Simulation summary

## Ba2MnSe2F2 in P-4m2
DFT (r2SCAN) results
TN: 124 K
mean-field transition temperature TMF: 303 K
TCW: -300 K
magnon band width: 33 meV
maximum magnon velocity v_max: 15 km s⁻¹
lowest magnon propagation speed: 0.54 km s⁻¹

## Ti₆ZnAl₂ in C2/m
DFT (r2SCAN) results
elastic stiffness constant C44: 93.5 GPa
elastic stiffness constant C55: 21.4 GPa
elastic stiffness constant C66: 101 GPa
elastic stiffness constant C15: -18.6 GPa
elastic stiffness constant C25: 16.6 GPa
elastic stiffness constant C35: -3.9 GPa

## Fm-3m YP(100) on P21/c La2SiO5(10-1)
r2SCAN+rVV10 results
minimum distance across the interface d_min: 2.24 Å
interface dipole (ID): 0.682 eV

## B3 BeSe, n-type conduction
HSE06+SOC results
Seebeck coefficient (1e+18 cm⁻³ doping, 300 K): -464 μV K⁻¹
Seebeck coefficient (1e+19 cm⁻³ doping, 300 K): -270 μV K⁻¹
Seebeck coefficient (1e+20 cm⁻³ doping, 300 K): -103 μV K⁻¹
Seebeck coefficient (1e+21 cm⁻³ doping, 300 K): -26 μV K⁻¹

## NbTiPtSe₆ in P3m1
HISS results
calculated energy band gap: 0.0 eV

## Cu₂CdGeTe₄(001) (I-42m)/PbS(100) (Fm-3m) interface
r2SCAN+rVV10 results
work of separation: 0.59 J/m^2
minimum distance across the interface d_min: 2.27 Å

## SrHf(PO4)2 in C2/m
DFT (r2SCAN) results
Bader partial charge averaged over Sr sites: 1.73 e
Bader partial charge averaged over Hf sites: 2.83 e
Bader partial charge averaged over P sites: 3.89 e
Bader partial charge averaged over O sites: -1.54 e

## Sc₆Pd₂Si in P-62m
DFT (r2SCAN) results
Vzz at the Pd nucleus: -4.59 ×10²¹ V/m²
asymmetry parameter η of the Pd EFG tensor: 0.00
Pd quadrupolar coupling constant CQ (absolute value): 73.2 MHz
maximum palladium nuclear quadrupole resonance (NQR) frequency: 22.0 MHz
Vzz at the Si nucleus: -1.55 ×10²¹ V/m²
asymmetry parameter η of the Si EFG tensor: 0.00

## MnV₃S₆ in P6₃22
DFT (r2SCAN) results
E_f: -1.1 eV per atom

## YVF₅ in C2/c
r2SCAN+U results
TCW: -0.91 K

## diamond cubic Si in Fd-3m, In on Si's site next to In on Si's site
hybrid DFT (HSE06) results
remark: shallow levels aren't counted
most positive stable net charge: 0 e
minimum stable defect charge q: -1 e

## Ti₆C₅ in C2/m
DFT (r2SCAN) results
E_f: -1.0 eV per atom

## Na₂CuTaS₄ in I-42m
PET-OMat-S (machine-learned potential) results
bulk modulus B0: 37 GPa

## CePd₂Si₂ in I4/mmm, Ga at infinite dilution
DFT (r2SCAN) results
remark: it replaces Si; with a chemical potential of -1.08 eV for the replaced atom
solution energy E_sol (elemental solute reference): -0.66 eV

## SrGaAlS₄ in P4/nbm
DFT-PBEsol results
bulk modulus B0: 39 GPa

## Ca₂VO₄Cl in Pbcm, Pm(Ca) center, site 4c at 0.12 0.25 0
r2SCAN with HSE06 band edges results
remark: further charges may be stable; 4f levels left out
charge-state transition level (+/0) referenced to the VBM: 3.89 eV

## Ti₃Rh₅(010) slab in Pbam, top layer half a layer of TiRh, then Rh
DFT (r2SCAN) results
surface energy: 2.4 J/m^2

## SnPt₄Se₁₀ in P-3m1
TASK results
mean density of states in a window of roughly ±0.4 eV centred on EF: 0.111 states/eV per atom

## CaP₂O₆ in C2/c
DFT (r2SCAN) results
effective hole mass along the crystallographic c axis: 1.6 m0
hole effective mass along [010]: 3.1 m0

## ordered SrZn₂Al₀.₅In₀.₅Si in C2
AM05 results
E_f: -0.3 eV per atom

## LiLa₄CuO₈(131) slab in Cmmm, top layer half a layer of O, then 2 La, from the bulk band edges
hybrid DFT (HSE06) results
surface electron affinity (EA): 4.0 eV

## WNb₂C₃ in Amm2
DFT-PBEsol results
lowest optical phonon frequency at Γ (imaginary shown as negative): 130.8 cm⁻¹
dimensionless electron–phonon coupling λel-ph: 0.850
electronic mean free path at room temperature: 2.563 nm

## LaScAl in P4/nmm
DFT (r2SCAN) results
interband part of Im ε(ω) at a photon energy of 3 eV: 12
interband part of Im ε(ω) at a photon energy of 5 eV: 5.3

## SrGeBr6 in R-3m
SCAN results
CBM effective mass: 0.32 m0